At the r²SCAN level, a neutral vacancy on the Zn sublattice (VZn) in ZnIrHf (space group No. 63) (Zn-rich limit) shows an E_f of 1.63 eV.
According to r²SCAN, a neutral vacancy on the Ca sublattice (VCa) in rock-salt CaO (Ca-rich limit) has an E_f of 9.10 eV.
At the GGA-PBEsol level, a neutral Sc-on-Al antisite (ScAl) (next to 6 Al and 8 Sc) in Al3IrSc4 (space group No. 47) (32-atom simulation cell, with respect to the elemental phases) shows an E_f of 1.46 eV.
At the r2SCAN+D3(BJ) level, a neutral Sn-on-Hf antisite (SnHf) (site 2 of 2) in SnZrHf2Se8 (space group No. 10) (24-atom simulation cell, with respect to the elemental phases) shows an E_f of 3.83 eV.
According to GGA-PBEsol, a neutral vacancy on the Cl sublattice (VCl) (site 1 of 2) in LuNa3Cl6 (space group No. 146) (30-atom simulation cell, with respect to the elemental phases) has an E_f of 4.55 eV.
At the GGA-PBEsol level, a neutral Bi-on-Ag antisite (BiAg) in BiAg2SrF8 (space group No. 2) (36-atom simulation cell, with respect to the elemental phases) shows an E_f of -4.97 eV.
At the GGA-PBEsol level, a neutral vacancy on the Si sublattice (VSi) (site 11 of 12) in Si6C (space group No. 160) (42-atom supercell, Si-rich conditions) shows an E_f of 2.02 eV.
At the r²SCAN level, a neutral Pd-on-Ge antisite (PdGe) in Pd4Zr3Ge2Si2 (space group No. 12) (33-atom simulation cell, with respect to the elemental phases) shows an E_f of 1.19 eV.